DFT results

DFT (PBEsol) predicts that ZrV3B4 in No. 25 (remark: without LO-TO splitting) has an ω_max(Γ) of 863 cm-1.